Computed values

We ran DFT-r2SCAN on Ti₂Pt₂AlSb (space group I-42d) (at a temperature of 300 K) and found that its intragrain lattice thermal conductivity along a for a grain size of 100 nm is 6.7 W/mK, its grain-interior phonon thermal conductivity parallel to b at 100 nm grain size is 6.7 W/mK and its κ_L along c in a single 100 nm grain is 5.9 W/mK.
We ran DFT-r2SCAN on Zr₃Ta₃N (space group Fd-3m) and found that its single-crystal elastic constant C11 is 253 GPa, its single-crystal elastic constant C12 is 114 GPa and its single-crystal elastic constant C44 is 48.2 GPa.